DFT results

Rh4Ni5Fe4 [I4/m] was studied in DFT (r2SCAN), where its Fe 3d orbital occupancy per atom equals 6.5, its Fe 3d-band center vs. EF (occupied states) equals -3.51 eV, its Ni 3d orbital occupancy per atom equals 8.8, its Ni 3d-band center vs. EF (occupied states) equals -2.30 eV, its Rh 4d orbital occupancy per atom equals 8.4 and its Rh 4d-band center vs. EF (occupied states) equals -2.83 eV.